{"compound": "MgY2Al", "space_group": "Immm", "method": "DFT (PBEsol)", "unit cell volume (8 atoms) [Å³]": 193.3}
{"compound": "Ca4Pd", "space_group": "I41/amd", "method": "r2SCAN meta-GGA", "volume of the unit cell (Z = 4) [Å³]": 708.0}
{"compound": "La₂O₂Se", "space_group": "P3̄m1, trigonal", "method": "DFT (PBEsol)", "cell volume V [Å³]": 100.5, "number of atoms in the cell": 5}
{"compound": "SnRb₂Br₂Cl₂", "space_group": "I4/mmm, tetragonal", "method": "r2SCAN+rVV10", "unit cell volume [Å³]": 512.3, "number of formula units Z": 2}
{"compound": "La-Co-Zn compound LaCoZn", "space_group": "P6̄2m, hexagonal", "method": "SevenNet-0 (machine-learned potential)", "unit cell volume (Z = 3) [Å³]": 175.8}
{"compound": "Y-Pd-Au compound Y₁₅PdAu₁₆", "space_group": "Fm3̄m, cubic", "method": "r2SCAN meta-GGA", "unit cell volume [Å³]": 2902, "number of atoms in the cell": 128}
{"compound": "Ti₃ScSb₂P₂", "space_group": "P3m1, trigonal", "method": "DFT (PBEsol)", "volume of the unit cell [Å³]": 146.1, "number of atoms in the cell": 8}
{"compound": "Ga2Al2As3Sb", "space_group": "C2", "method": "GFN1-xTB (tight binding)", "unit cell volume [Å³]": 381.8, "number of atoms in the cell": 16}